Si5Ge3 (P1) / GFN1-xTB (tight binding) / cell volume V: 168.1 Å³ / number of formula units Z: 1
wurtzite-stannite Cu2ZnSnS4 / DFT-r2SCAN / cell volume V (Z = 2): 317.1 Å³ / volume per atom: 19.82 Å³
NpPd2Si2 (I4/mmm, no. 139) / PET-OMat-S (machine-learned potential) / cell volume V (10 atoms): 171.4 Å³ / volume per atom: 17.14 Å³
CdBeSSe (R3m) / PET-OMat-S (machine-learned potential) / cell volume V (hexagonal axes, Z = 6): 517.6 Å³
SrTiN2 (I-42d, no. 122) / r2SCAN+D3(BJ)-ATM / cell volume V (Z = 4): 246.4 Å³
Gd2AsI2 (P-3m1, no. 164) / r2SCAN+rVV10 / cell volume V (5 atoms): 161.4 Å³
K2CaZrS4 (P2/m) / DFT (LDA) / cell volume V: 185.2 Å³ / number of formula units Z: 1
SrPdPt3Ag (R3m, no. 160) / DFT-HSE06 / cell volume V (hexagonal axes): 332.8 Å³ / number of formula units Z: 3
MnS2 (R-3m, no. 166) / r2SCAN+rVV10 / cell volume V (hexagonal axes, 9 atoms): 168.0 Å³
SnF2 (P4212, no. 90) / DFT-r2SCAN / cell volume V: 125.1 Å³ / number of formula units Z: 2
Sc2GaBN4 (P1) / PET-MAD-S 1.6 (machine-learned potential) / cell volume V: 95.37 Å³ / number of atoms in the cell: 8
LaPtSi (Fdd2, no. 43) / SCAN+rVV10 / cell volume V: 520.4 Å³ / number of atoms in the cell: 24 / volume per atom: 21.68 Å³